1. TiAu$_{6}$In$_{2}$ in #12: DFT (r2SCAN) reflectance at 450 nm 59 %, reflectance at 550 nm 65 %, reflectance at 633 nm 66 %, reflectance at 650 nm 66 %
2. Mn$_{2}$TaAl in #123: DFT (r2SCAN) reflectance at 450 nm 49 %, reflectance at 550 nm 48 %, reflectance at 633 nm 49 %, reflectance at 650 nm 50 %
3. BaPdBi2 in Cmcm: r2SCAN+rVV10 reflectance at 450 nm 41 %, reflectance at 550 nm 44 %, reflectance at 633 nm 51 %, reflectance at 650 nm 52 %
4. Ba$_{2}$Zn$_{3}$GaAl$_{4}$ in #115: DFT (r2SCAN) reflectance at 450 nm 58 %, reflectance at 550 nm 53 %, reflectance at 633 nm 58 %, reflectance at 650 nm 58 %
5. TmCu4Ag in F-43m: DFT (r2SCAN) reflectance at 450 nm 54 %, reflectance at 550 nm 63 %, reflectance at 633 nm 56 %, reflectance at 650 nm 54 %
6. Sm2Pd2In in P4/mbm: DFT (r2SCAN) reflectance at 450 nm 48 %, reflectance at 550 nm 46 %, reflectance at 633 nm 50 %, reflectance at 650 nm 50 %
7. TiRhAu in Imm2: DFT (r2SCAN) reflectance at 450 nm 58 %, reflectance at 550 nm 56 %, reflectance at 633 nm 52 %, reflectance at 650 nm 52 %
8. Ca$_{4}$Au$_{2}$N in #139: DFT (r2SCAN) reflectance at 450 nm 24 %, reflectance at 550 nm 50 %, reflectance at 633 nm 35 %, reflectance at 650 nm 43 %
9. WMoCo2P4 in P-6m2: DFT (r2SCAN) reflectance at 450 nm 49 %, reflectance at 550 nm 44 %, reflectance at 633 nm 50 %, reflectance at 650 nm 51 %
10. La$_{12}$Ir$_{6}$In in #204: DFT (r2SCAN) reflectance at 450 nm 48 %, reflectance at 550 nm 52 %, reflectance at 633 nm 56 %, reflectance at 650 nm 58 %
11. Sr$_{2}$PdSn$_{8}$ in #123: DFT (r2SCAN) reflectance at 450 nm 73 %, reflectance at 550 nm 78 %, reflectance at 633 nm 77 %, reflectance at 650 nm 78 %
12. LaAu$_{4}$In$_{3}$ in #166: DFT (r2SCAN) reflectance at 450 nm 69 %, reflectance at 550 nm 64 %, reflectance at 633 nm 66 %, reflectance at 650 nm 66 %
13. PdPt$_{2}$Be$_{3}$ in #164: DFT (r2SCAN) reflectance at 450 nm 46 %, reflectance at 550 nm 51 %, reflectance at 633 nm 56 %, reflectance at 650 nm 57 %
14. Ti$_{3}$MnRh$_{2}$Ga$_{3}$ in #189: DFT (r2SCAN) reflectance at 450 nm 52 %, reflectance at 550 nm 57 %, reflectance at 633 nm 54 %, reflectance at 650 nm 53 %
15. Mn$_{4}$CoRu$_{3}$ in #123: DFT (r2SCAN) reflectance at 450 nm 56 %, reflectance at 550 nm 56 %, reflectance at 633 nm 55 %, reflectance at 650 nm 55 %
16. SrCaNi$_{8}$Sn$_{4}$ in #97: DFT (r2SCAN) reflectance at 450 nm 37 %, reflectance at 550 nm 39 %, reflectance at 633 nm 43 %, reflectance at 650 nm 45 %
17. BaPdSnBi in #63: r2SCAN+rVV10 reflectance at 450 nm 42 %, reflectance at 550 nm 52 %, reflectance at 633 nm 55 %, reflectance at 650 nm 55 %
18. Li3N-type Na$_{3}$N: DFT (r2SCAN) reflectance at 450 nm 36 %, reflectance at 550 nm 22 %, reflectance at 633 nm 22 %, reflectance at 650 nm 22 %
19. YTe in #194: r2SCAN+rVV10 reflectance at 450 nm 17 %, reflectance at 550 nm 40 %, reflectance at 633 nm 59 %, reflectance at 650 nm 61 %
20. Ba2Pd3P in Pmm2: DFT (r2SCAN) reflectance at 450 nm 43 %, reflectance at 550 nm 47 %, reflectance at 633 nm 43 %, reflectance at 650 nm 42 %
21. Hf$_{2}$Rh$_{5}$As in #55: DFT (r2SCAN) reflectance at 450 nm 52 %, reflectance at 550 nm 54 %, reflectance at 633 nm 54 %, reflectance at 650 nm 54 %
22. Mg4Au3As in R-3m: DFT (r2SCAN) reflectance at 450 nm 65 %, reflectance at 550 nm 72 %, reflectance at 633 nm 77 %, reflectance at 650 nm 78 %
23. CaY2Pd4Ga2 in C2/m: DFT (r2SCAN) reflectance at 450 nm 44 %, reflectance at 550 nm 53 %, reflectance at 633 nm 62 %, reflectance at 650 nm 63 %
24. SrPtSn4 in Cmcm: DFT (r2SCAN) reflectance at 450 nm 62 %, reflectance at 550 nm 64 %, reflectance at 633 nm 66 %, reflectance at 650 nm 67 %